Computed values

RbLaS2 (R-3m) / LDA / depth of absorption at 30.4 nm by TDDFT: 54.3 nm / depth of absorption at 58.4 nm by TDDFT: 9.8 nm / reflectance at 30.4 nm by TDDFT: 0.56 % / reflectance at 58.4 nm by TDDFT: 6.2 % / depth of absorption at 30.4 nm over that at 58.4 nm: 5.5